DFT results

Task: estimate the r²SCAN+rVV10 with HSE06 band edges result for Zr on Er's site in PrErH2Cl4 (P-6m2) (remark: 4f levels left out).
Answer: donor level (0/+1) above Ev 3.50 eV and donor level (0/+1) below Ec 1.50 eV